First-principles data

Formula; Symmetry; Functional; Energy given off on taking up solid Mg [eV per Mg atom]; Mass that the first step takes up as Mg [%]
In1 O1 Sc3; No. 221; DFT (r2SCAN); 0.00; 0.0